Simulation summary

[PBEsol+DMFT at 600 K, paramagnetic] NiRuCl₆ [#146], double counting: following, kelvin: 600: paramagnet's largest lasting local moment along one axis by DMFT = 1.80 μB, largest instantaneous local moment along one axis by DMFT = 2.13 μB